Computed values

Q: What does r²SCAN+U+rVV10 give for Cr2H2O9Sr7 in Immm?
A: The cell volume is 560.4 Å³ and the number of atoms in the cell is 40.

Task: estimate the HSE06 result for K2CuP in Cmcm.
Answer: cell volume 425.6 Å³, number of atoms in the cell 16 and volume per atom 26.60 Å³

Q: What does PBE give for GePtZr in F-43m (remark: doubtful)?
A: The unit-cell volume (12 atoms) is 238.7 Å³ and the volume per atom is 19.89 Å³.

Q: What does r²SCAN give for Mg3Zn2In2 in C2/m?
A: The unit cell volume (14 atoms) is 291.6 Å³.